- Ce1 N6 Pu2 Sr3 in No. 12: r²SCAN shifted to the HSE06 gap long-wavelength index of refraction 2.91, ε∞ 8.44, 589 nm refractive index 3.30, Δn(λ → ∞) 0.232, birefringence (λ = 589 nm) 1.184, direct absorption onset at α = 1 μm⁻¹ 1.35 eV
- Li2 N4 W1 Zr1 in No. 31: r²SCAN shifted to the HSE06 gap long-wavelength index of refraction 2.54, ε∞ 6.44, 589 nm refractive index 2.68, Δn(λ → ∞) 0.266, birefringence (λ = 589 nm) 0.330, Abbe number Vd 14
- perovskite DyFeO₃: r²SCAN+U shifted to the HSE06 gap long-wavelength index of refraction 2.18, ε∞ 4.74, 589 nm refractive index 2.26, Δn(λ → ∞) 0.048, birefringence (λ = 589 nm) 0.056, Abbe number Vd 19 [observed: size of the birefringence = 0.034 (orthorhombic perovskite, at 633 nm)]
- Mg1 O3 Zn2 in No. 44: r²SCAN shifted to the HSE06 gap long-wavelength index of refraction 1.83, ε∞ 3.35, 589 nm refractive index 1.88, Δn(λ → ∞) 0.008, birefringence (λ = 589 nm) 0.012, Abbe number Vd 20